DFT results

Co2 Si2 Zr1 (I4/mmm), Al-on-Co substitution, 1 in 10
functional: r2SCAN+rVV10
substitution energy: 1.1 eV

Bi1 O6 Ru1 Sr1 (P-31c)
functional: r2SCAN meta-GGA
Curie Weiss temperature: -310 K

Ca4 O6 Pt1 (R-3c), electron carriers
functional: r2SCAN + spin-orbit coupling
highest power factor over relaxation time (300 K): 19 ×10¹⁰ W/(m K² s)
highest power factor over relaxation time (600 K): 32 ×10¹⁰ W/(m K² s)
highest power factor over relaxation time (900 K): 34 ×10¹⁰ W/(m K² s)

Na2SeO3 (sodium selenite) (P2_1/c)
functional: r2SCAN meta-GGA
shear modulus: 22.6 GPa
Young's modulus: 56.5 GPa
Poisson ratio: 0.25
density: 3.49 g/cm³
hydrostatic bulk modulus: 36.4 GPa
universal anisotropy index: 0.32
measured: density = 3.4 g/cm³ (monoclinic)

Mn3 Ru1 Si4 (R3)
functional: r2SCAN meta-GGA
bulk modulus: 189 GPa

Al3 Ga2 Y3 (Cmcm)
functional: r2SCAN meta-GGA
formation energy: -0.6 eV/atom

Ag5 Sn1 Zn4 (P4/mmm)
functional: r2SCAN meta-GGA
interband ε2 (0.5 eV): 110
interband ε2 (0.75 eV): 86
interband ε2 (1 eV): 30
interband ε2 (1.25 eV): 19
interband ε2 (1.5 eV): 16
interband ε2 (2 eV): 11

SrMg30TiO32 (P4/mmm)
functional: r2SCAN+U
energy above hull: 62 meV/atom
density: 3.71 g/cm³

Tb4Ga2O9 (P21/c)
functional: r2SCAN meta-GGA
bulk modulus: 130 GPa

YAgF4 (Pnma)
functional: r2SCAN meta-GGA
nearest neighbours (Y–F): 2.22 Å
nearest neighbours (Ag–F): 2.42 Å

Mg1 Mo2 O4 (Fd-3m)
functional: r2SCAN+U
calculated least direct gap: 3.35 eV

Ag1 La2 Y1 (P4/mmm)
functional: GGA-PBEsol
bulk modulus: 41 GPa

CaBe2Ge2-type NdNi2As2
functional: r2SCAN meta-GGA
resistivity times mean free path along worst axis: 32.5 ×10⁻¹⁶ Ω m²

Al2 Mn1 Sc1 Si2 (P6_3/mmc), double counting: fixed, bands: r2scan, kelvin: 600
functional: r2SCAN+DMFT at 600 K with a fixed double counting
magnetic ions' share of the states at the poorer edge of the gap by DMFT, taken as 0 if there is no gap or a wide band sets it: 0.00 %

Co5Al (P4/mmm)
functional: r2SCAN meta-GGA
formation energy: -0.2 eV/atom

As1 Cu1 Mn1 (P4/nmm), -3% biaxial strain in the (001) plane, other dimensions held
functional: HSE06 hybrid DFT
remark: not the ground state; doubtful: it relaxed to a cell whose proportions differ from the given one's by over 8%
calculated band gap: 0.0 eV

Hf2N (dihafnium nitride) (Pnnm), (010) facet, terminated by a half layer of N over Hf
functional: r2SCAN meta-GGA
tensile surface stress averaged over directions: 0.7 N/m

ZrAu2 (I4/mmm)
functional: r2SCAN meta-GGA
density of states within about 0.2 eV of the Fermi level: 0.551 states/eV per atom
mean Fermi velocity: 2.573 10⁵ m/s

ordered Mg0.5Zn0.5Se (Pmn2_1), antisite Se on the Zn sublattice
functional: r2SCAN+rVV10 with HSE06 band edges
emission width at 300 K (hole capture at charge -1): 0.53 eV

Sr2ZnBiP (P21/m), Dy on Sr's site, site 2e at 0.23 0.25 0.97
functional: r2SCAN+rVV10 with HSE06 band edges
remark: 4f levels left out
transition level above valence band (+1/0): 0.67 eV
transition level below conduction band (+1/0): 0.17 eV

zinc blende ZnTe, C-on-Te substitution, in the growth that favours it most
functional: r2SCAN+rVV10 with HSE06 band edges
remark: further charges may be stable
formation energy with Fermi level in mid gap: 2.88 eV

C10H18O6 (P21/c)
functional: r2SCAN+rVV10
bulk over shear modulus: 1.68
longitudinal sound speed: 4.31 km/s
transverse sound speed: 2.48 km/s
mean sound speed: 2.76 km/s
Debye temperature: 428 K
minimum lattice thermal conductivity: 1.4 W/(m K)

HfMo2O8 (hafnium molybdate) (P-3m1)
functional: r2SCAN+rVV10
remark: without LO-TO splitting
highest zone-center phonon: 1026 cm-1

Nb2 Rh9 V1 (P4/mmm)
functional: r2SCAN meta-GGA
field gradient Vzz (Nb): -0.09 ×10²¹ V/m²
field gradient's asymmetry (Nb): 0.00
quadrupole coupling size (Nb): 0.688 MHz
highest NQR line (Nb): 0.115 MHz
field gradient Vzz (V): -0.11 ×10²¹ V/m²
field gradient's asymmetry (V): 0.00

Ba1 Cu2 Mg2 (I4/mmm), +1.5% uniaxial strain along [001], other dimensions held
functional: r2SCAN meta-GGA
lowest optical phonon at the zone centre (negative if imaginary): 93.38 cm⁻¹

Zr3Pd (Cmcm)
functional: r2SCAN meta-GGA
interband ε2 (0.5 eV): 71
interband ε2 (0.75 eV): 58
interband ε2 (1 eV): 49
interband ε2 (1.25 eV): 45
interband ε2 (1.5 eV): 36
interband ε2 (2 eV): 26

KV3O8 (P21/m), at 300 K
functional: r2SCAN meta-GGA
median speed (heat carriers along the worst direction): 1.6 km/s
median lifetime (heat carriers along the worst direction): 4.3 ps

Li2ZnSnS4 (Pc)
functional: r2SCAN meta-GGA
powder d: 6.50 pm/V
largest d with pump and harmonic polarised alike: 12.8 pm/V
Miller ratio: 0.135 pm/V

HfTe2 (P63mc)
functional: r2SCAN+rVV10
shear modulus: 17.1 GPa
Young's modulus: 42.5 GPa
Poisson ratio: 0.24
density: 7.66 g/cm³
hydrostatic bulk modulus: 24.5 GPa
universal anisotropy index: 2.9

B12 Mg1 Si2 (Pnma), P-on-Si substitution, site 4c at 0.42 0.25 0.1, in the growth that favours it most
functional: r2SCAN with HSE06 band edges
formation energy with Fermi level at valence band top (charge +1): -0.60 eV
formation energy with Fermi level at valence band top (charge 0): 1.95 eV
formation energy with Fermi level at valence band top (charge -1): 5.24 eV

ordered LaAgGe0.5Si0.5 (P3m1)
functional: r2SCAN meta-GGA
bulk modulus: 77 GPa

In3 Sb1 Se2 (I4/mmm)
functional: r2SCAN+rVV10
density: 6.73 g/cm³
energy above competing phases: 64 meV/atom
cohesive energy: 3.13 eV/atom
states at Fermi level: 0.30 per eV per atom